First-principles data

Q: What does SevenNet-0 (machine-learned potential) give for tetragonal barium ruthenium mercury nitride (Ba2RuHgN) in P4/mmm?
A: The volume is 28.4 Å^3/atom.

Task: estimate the r2SCAN+rVV10 result for Sr5Zr2Ti2NbN10 in P4.
Answer: net magnetization 0.00 μB/atom

Task: estimate the r²SCAN result for Y<sub>3</sub>Au<sub>7</sub>Si<sub>4</sub> in C2/m.
Answer: unscreened Drude plasma energy 3.56 eV, minimum unscreened plasma energy over polarizations 2.98 eV, position of the lowest plasmon resonance 14.00 eV, fraction of incident sunlight absorbed by an opaque specimen 44 %, daylight transmission at 10 nm thickness 21 % and width of the hyperbolic region 0.00 eV

Q: What does r2SCAN+rVV10 give for As<sub>0.26</sub>Se<sub>0.74</sub> glass (remark: a learned potential made the glass)?
A: The mass per unit volume is 4.36 g/cc.

Q: What does r2SCAN with HSE06 band edges give for a Li interstitial in silicon dioxide in C222<sub>1</sub> (in the growth that favours it most) (remark: further charges may be stable)?
A: The charge-state +1 formation energy (E<sub>F</sub> at the VB maximum) is -3.99 eV and the charge-state 0 formation energy (E<sub>F</sub> at the VB maximum) is 1.79 eV.

Task: estimate the r2SCAN+rVV10 result for BaBiAuTe<sub>3</sub> in P2<sub>1</sub>/m.
Answer: hole effective mass along b 0.28 m0, hole effective mass m<sub>h</sub>* at 2° from [100] 5.4 m0 and effective hole mass along a direction tilted 2° from the normal to the a–b plane 26 m0

Task: estimate the r2SCAN shifted to the HSE06 gap result for Cu2ZnO4 in Pbcm.
Answer: long-wavelength index of refraction 2.96, ε<sub>∞</sub> 8.76, refractive index at 589 nm 3.77, Δn(λ → ∞) 0.608, birefringence at 589 nm 0.862 and lowest photon energy with direct absorption coefficient α<sub>dir</sub> ≥ 1 μm⁻¹ 2.07 eV

Task: estimate the r²SCAN result for MgAg<sub>2</sub>Bi in P4/mmm.
Answer: Fermi-level DOS projected onto Ag 4d orbitals (per eV per Ag atom) 0.024, Fermi-level DOS projected onto Bi 6s orbitals (per eV per Bi atom) 0.031 and Fermi-level DOS projected onto Bi 6p orbitals (per eV per Bi atom) 0.41